rev-vdW-DF2 run on PbSe [R-3m] finished: barrier to sliding, at the harder gap if there are two = 4.89 meV/Å²